First-principles data

Within PBEsol+U+V (U and V by linear response), spinel MnV₂O₄ (element: V) is found to have a largest moment of an atom by PBEsol+U+V of 4.00 μB.